Compound & Space group & Method & Remark & Result \\
\hline
CsCuMgTe2 & P2/m & r2SCAN+rVV10 & - & unit cell volume (Z = 2) 310.2 Å³; volume per atom 31.02 Å³ \\
RbZrS2F & P21/m & r2SCAN+rVV10 & - & unit cell volume 243.7 Å³; number of formula units Z 2 \\
RbPbPO4 & P21/m & DFT-r2SCAN & - & unit cell volume (Z = 2) 255.2 Å³; volume per atom 18.23 Å³ \\
Ni2Zn & Immm & DFT-HSE06 & doubtful: a missing or small moment may come from starting with too little spin, or none & unit cell volume (Z = 2) 68.07 Å³ \\